Calculated properties

We ran r²SCAN on Ta21Se4S3 (Cm) and found that its mass density is 13.76 g cm⁻³, its formation energy ΔE<sub>cp</sub> relative to the most competing phases is 92 meV per atom, its energy of cohesion is 7.02 eV/atom and its electronic density of states at the Fermi level N(E<sub>F</sub>) is 0.62 per eV per atom.

When antiperovskite ErRh3C is calculated with r²SCAN, the mass density is 11.52 g cm⁻³ and the electronic density of states at the Fermi level N(E<sub>F</sub>) is 0.085 per eV per atom.

When orthorhombic triiron boride is calculated with r²SCAN, the mass density is 7.45 g cm⁻³, the formation energy ΔE<sub>cp</sub> relative to the most competing phases is 21 meV per atom, the energy of cohesion is 5.21 eV/atom and the electronic density of states at the Fermi level N(E<sub>F</sub>) is 0.43 per eV per atom. Measurements on Fe3B (phase not stated) find a density of 7.383 g/cm³ (X-ray).

When ordered Hf<sub>0.5</sub>Ti<sub>1.5</sub>N (Amm2) is calculated with r2SCAN+rVV10, the mass density is 7.47 g cm⁻³, the formation energy ΔE<sub>cp</sub> relative to the most competing phases is 29 meV per atom, the energy of cohesion is 6.63 eV/atom and the electronic density of states at the Fermi level N(E<sub>F</sub>) is 0.45 per eV per atom.